{"compound": "perovskite lanthanum titanium trioxide(100) slab (LaTiO3)", "space_group": "Pnma", "system": "5.6 Å thick film", "method": "PBEsol+DMFT", "electronic heat capacity coefficient γ [mJ/(mol K²)]": 7.860}
{"compound": "Co1 Cr1 Mn2 Ta2", "space_group": "C2/m", "method": "PBEsol+DMFT", "electronic heat capacity coefficient γ [mJ/(mol K²)]": 23.130}
{"compound": "As1 Co2 Mg1 P1", "space_group": "Fmm2", "system": "chemically ordered, I4mm", "method": "PBEsol+DMFT", "electronic heat capacity coefficient γ [mJ/(mol K²)]": 8.535}
{"compound": "Co1 Mg1 Sb1", "space_group": "F-43m", "method": "PBEsol+DMFT", "electronic heat capacity coefficient γ [mJ/(mol K²)]": 9.951}
{"compound": "Au1 Ba1 Co1 P1(100) slab", "space_group": "P4/nmm", "system": "3.8 Å thick film", "method": "PBEsol+DMFT", "electronic heat capacity coefficient γ [mJ/(mol K²)]": 3.564}
{"compound": "Hf1 Si1 Ti1", "space_group": "Ima2", "method": "PBEsol+DMFT", "electronic heat capacity coefficient γ [mJ/(mol K²)]": 3.978}
{"compound": "Al4 La1 Nb2(100) slab", "space_group": "I4/mmm", "system": "3.5 Å thick film", "method": "PBEsol+DMFT", "electronic heat capacity coefficient γ [mJ/(mol K²)]": 26.187}
{"compound": "Cr2 Fe1 N1", "space_group": "P6_3/mmc", "method": "PBEsol+DMFT", "electronic heat capacity coefficient γ [mJ/(mol K²)]": 14.516}
{"compound": "CoSi2", "space_group": "I4/mcm", "system": "at 4.5 GPa", "method": "PBEsol+DMFT", "electronic heat capacity coefficient γ [mJ/(mol K²)]": 2.760, "measured": "CoSi2 (Fm-3m) at ambient pressure: Sommerfeld coefficient 3.69 mJ/(mol K²) (low-temperature specific heat)"}
{"compound": "Ga4 Tb1 Ti2", "space_group": "I4/mmm", "method": "PBEsol+DMFT", "electronic heat capacity coefficient γ [mJ/(mol K²)]": 16.793}
{"compound": "Al5 Co4 Ta1", "space_group": "P4/mmm", "method": "PBEsol+DMFT", "electronic heat capacity coefficient γ [mJ/(mol K²)]": 12.21}
{"compound": "Co2 Hf1 Mn2 Zn1", "space_group": "P-4m2", "system": "superlattice with 2/2 periodicity", "method": "PBEsol+DMFT", "electronic heat capacity coefficient γ [mJ/(mol K²)]": 44.904}